Simulation summary

[r2SCAN+rVV10] tetragonal AlGaAs₂(100) [zincblende (110)] on tetragonal SnO₂(100): work of separation = 1.47 J/m², shortest distance across = 1.74 Å, interface dipole = -0.572 eV
[r2SCAN+rVV10] tin ditelluride(0001) surface (No. 164): work function = 5.2 eV